| crystal | symmetry | theory | wire grid polarizer contrast ratio at 248 nm [dB] | wire-grid polarizer transmittance at 248 nm [%] |
|---|---|---|---|---|
| orthorhombic LaTiO3 | Pnma | Meep, on r²SCAN | 11.5 | 66 |